1. AlCCr2 in R3m: r2SCAN+rVV10 volume of the conventional unit cell (hexagonal axes, 12 atoms) 130.2 Å³
2. Sc2RhO5 in Cc: HSE06 volume of the conventional unit cell (96 atoms) 1089 Å³, volume per atom 11.34 Å³
3. HfN2Zr in R-3m: PET-OMAD-S (machine-learned potential) volume of the conventional unit cell (hexagonal axes) 139.0 Å³, number of atoms in the cell 12
4. MnRuV6 in Amm2: r2SCAN volume of the conventional unit cell (16 atoms) 205.9 Å³, volume per atom 12.87 Å³
5. AlCHfW in R3m: MACE-MPA-0 (machine-learned potential) volume of the conventional unit cell (hexagonal axes, 12 atoms) 180.2 Å³
6. ClDyS in P21/c: r2SCAN volume of the conventional unit cell 294.1 Å³, number of formula units Z 4
7. MnS2 in Pnnm: r2SCAN volume of the conventional unit cell (6 atoms) 113.0 Å³
8. GePbSc2 in Pm: BEEF-vdW volume of the conventional unit cell 91.05 Å³, number of atoms in the cell 4
9. Ag2BaSe4Sn in I222: r2SCAN+rVV10 volume of the conventional unit cell (16 atoms) 444.3 Å³
10. C2HfZr in P4/mmm: PBE volume of the conventional unit cell 51.21 Å³, number of formula units Z 1, volume per atom 12.80 Å³
11. Mg5Pb2Se7 in R-3m: r2SCAN+rVV10 volume of the conventional unit cell (hexagonal axes) 953.8 Å³, number of formula units Z 3, volume per atom 22.71 Å³
12. Li3Pd in Fm-3m: r2SCAN volume of the conventional unit cell (16 atoms) 231.5 Å³, volume per atom 14.47 Å³
13. InN4ScY2 in C2: HSE06 volume of the conventional unit cell (32 atoms) 423.9 Å³
14. 2H-Ge: PET-OMAD-S (machine-learned potential) volume of the conventional unit cell (4 atoms) 91.08 Å³, volume per atom 22.77 Å³
15. L12 NbRu3 in Pm-3m: MACE-MPA-0 (machine-learned potential) volume of the conventional unit cell (4 atoms) 60.28 Å³
16. AgCuPt10 in Cm: EAM (force field) volume of the conventional unit cell (24 atoms) 356.8 Å³
17. SrZn2 in Cmmm: r2SCAN (remark: doubtful: the cell's symmetry or starting geometry may have kept it from a lower structure) volume of the conventional unit cell 150.0 Å³, number of formula units Z 2, volume per atom 25.00 Å³
18. B1 BrNa: SevenNet-0 (machine-learned potential) volume of the conventional unit cell (8 atoms) 219.5 Å³
19. Al6Be5O14 in P1: r2SCAN volume of the conventional unit cell 206.2 Å³, number of atoms in the cell 25
20. orthorhombic tridymite (O2Si) in C2221: PBE volume of the conventional unit cell (Z = 8) 377.1 Å³
21. CdPtSc in Cmcm: PBEsol volume of the conventional unit cell (Z = 4) 220.7 Å³, volume per atom 18.39 Å³
22. AsBiPb2Sb2Zn2 in P1: r2SCAN+rVV10 volume of the conventional unit cell (Z = 1) 251.4 Å³, volume per atom 31.43 Å³
23. Bi2CdLuPt2 in I-42d: r2SCAN+rVV10 volume of the conventional unit cell (24 atoms) 568.1 Å³
24. Ca3MnV4(PO4)8 in C2/m: r2SCAN+U volume of the conventional unit cell (Z = 2) 1130 Å³, volume per atom 11.77 Å³
25. Sr13LuCu27PdO28 in P1: B3LYP volume of the conventional unit cell (70 atoms) 1096 Å³
26. LuBi2O4I in P4/mmm: PET-OMAD-S (machine-learned potential) volume of the conventional unit cell (Z = 1) 142.7 Å³
27. hexagonal B2Hf: PBEsol volume of the conventional unit cell (Z = 1) 29.32 Å³
28. pyrite-type OsS2 in Pa-3: PBEsol volume of the conventional unit cell (12 atoms) 176.4 Å³
29. O6SnSr2Ti in I4/m: MACE-MPA-0 (machine-learned potential) volume of the conventional unit cell 258.4 Å³, number of formula units Z 2, volume per atom 12.92 Å³
30. hexagonal OZr: optB88-vdW volume of the conventional unit cell 77.98 Å³, number of atoms in the cell 6, volume per atom 13.00 Å³
31. Br8OPu2 in Immm: r2SCAN+rVV10 volume of the conventional unit cell 786.5 Å³, number of atoms in the cell 22
32. In2NZr4 in I41/amd: r2SCAN volume of the conventional unit cell 547.4 Å³, number of atoms in the cell 28